We ran DFT (r2SCAN) on Mo2N [P63/mmc] and found that its interband ε<sub>2</sub> at 0.5 eV is 15, its interband ε<sub>2</sub> at 0.75 eV is 19, its interband ε<sub>2</sub> at 1 eV is 14, its interband ε<sub>2</sub> at 1.25 eV is 19, its interband ε<sub>2</sub> at 1.5 eV is 27 and its interband ε<sub>2</sub> at 2 eV is 21. When Tl<sub>4</sub>SeS<sub>2</sub> [No. 63] is calculated with r2SCAN+rVV10, the interband ε<sub>2</sub> at 0.5 eV is 6.9, the interband ε<sub>2</sub> at 0.75 eV is 6.0, the interband ε<sub>2</sub> at 1 eV is 7.6, the interband ε<sub>2</sub> at 1.25 eV is 5.9, the interband ε<sub>2</sub> at 1.5 eV is 6.9 and the interband ε<sub>2</sub> at 2 eV is 8.3. We ran DFT (r2SCAN) on Ag4AuZn2 [Pbam] and found that its interband ε<sub>2</sub> at 3 eV is 5.7 and its interband ε<sub>2</sub> at 5 eV is 3.4. We ran DFT (r2SCAN) on Ti<sub>3</sub>Ni<sub>2</sub>Pd [No. 123] and found that its interband ε<sub>2</sub> at 0.5 eV is 134, its interband ε<sub>2</sub> at 0.75 eV is 67, its interband ε<sub>2</sub> at 1 eV is 38, its interband ε<sub>2</sub> at 1.25 eV is 25, its interband ε<sub>2</sub> at 1.5 eV is 15 and its interband ε<sub>2</sub> at 2 eV is 12. When Y<sub>2</sub>Cu<sub>2</sub>Se [No. 166] is calculated with DFT (r2SCAN), the interband ε<sub>2</sub> at 0.5 eV is 52, the interband ε<sub>2</sub> at 0.75 eV is 35, the interband ε<sub>2</sub> at 1 eV is 36, the interband ε<sub>2</sub> at 1.25 eV is 18, the interband ε<sub>2</sub> at 1.5 eV is 12 and the interband ε<sub>2</sub> at 2 eV is 4.2. When ScHfPt<sub>4</sub>In<sub>2</sub> [No. 187] is calculated with DFT (r2SCAN), the interband ε<sub>2</sub> at 0.5 eV is 60, the interband ε<sub>2</sub> at 0.75 eV is 24, the interband ε<sub>2</sub> at 1 eV is 14, the interband ε<sub>2</sub> at 1.25 eV is 20, the interband ε<sub>2</sub> at 1.5 eV is 15 and the interband ε<sub>2</sub> at 2 eV is 10. We ran DFT (r2SCAN) on Hf<sub>2</sub>RuIr [No. 123] and found that its interband ε<sub>2</sub> at 0.5 eV is 61, its interband ε<sub>2</sub> at 0.75 eV is 26, its interband ε<sub>2</sub> at 1 eV is 17, its interband ε<sub>2</sub> at 1.25 eV is 18, its interband ε<sub>2</sub> at 1.5 eV is 17 and its interband ε<sub>2</sub> at 2 eV is 16. We ran DFT (r2SCAN) on SrPd<sub>4</sub>SnAs<sub>2</sub> [No. 123] and found that its interband ε<sub>2</sub> at 0.5 eV is 38, its interband ε<sub>2</sub> at 0.75 eV is 25, its interband ε<sub>2</sub> at 1 eV is 34, its interband ε<sub>2</sub> at 1.25 eV is 30, its interband ε<sub>2</sub> at 1.5 eV is 17 and its interband ε<sub>2</sub> at 2 eV is 13.